According to HISS, CrCl2 (P21) has a calculated band gap of 4.9 eV.